Calculated properties

- Zn₂SiF₈ (space group C2/m): HSE06 unit cell volume 244.1 Å³, number of atoms in the cell 22, volume per atom 11.10 Å³
- cubic spinel zinc germanate (space group Fd3̄m): MN15 unit cell volume 577.2 Å³, number of formula units Z 8, volume per atom 10.31 Å³